DFT results

formula & symmetry & functional & result \\
\hline
ordered Sr2Si0.5Ge0.5O4 & #65 & PBEsol & volume of the conventional unit cell 347.4 Å³; number of atoms in the cell 28; volume per atom 12.41 Å³ \\
CaBa2Se2F2 & #115 & SevenNet-0+D3(BJ) (machine-learned potential) & volume of the conventional unit cell (Z = 1) 188.3 Å³ \\
BiAgMg & #129 & PET-OMat-S (machine-learned potential) & volume of the conventional unit cell 145.5 Å³; number of formula units Z 2; volume per atom 24.25 Å³ \\
Al2NiFe & #123 & HSE06 & volume of the conventional unit cell 46.03 Å³; number of atoms in the cell 4 \\
HfK2Br5Cl & #107 & r2SCAN+rVV10 & volume of the conventional unit cell (Z = 2) 560.9 Å³ \\
Ti3Nb2C5 & #12 & PET-OMAD-S (machine-learned potential) & volume of the conventional unit cell 207.0 Å³; number of formula units Z 2; volume per atom 10.35 Å³ \\
K3BAsP & #9 & r2SCAN+D3(BJ)-ATM & volume of the conventional unit cell 703.2 Å³; number of atoms in the cell 24; volume per atom 29.30 Å³ \\
RuTi3 & #123 & LDA & volume of the conventional unit cell 59.36 Å³; number of formula units Z 1 \\